Simulation summary

Formula; Symmetry; System; Theory; Result
CaNb2O4; Pbcm; electrons; r2SCAN+SOC; "highest power factor over relaxation time (300 K) 15 ×10¹⁰ W/(m K² s); highest power factor over relaxation time (600 K) 30 ×10¹⁰ W/(m K² s); highest power factor over relaxation time (900 K) 43 ×10¹⁰ W/(m K² s)"
MgIn2Te2Se2; C2; holes; r2SCAN+SOC; highest power factor over relaxation time (with a coefficient of at least 100 microvolt per K, 300 K) 6.9 ×10¹⁰ W/(m K² s)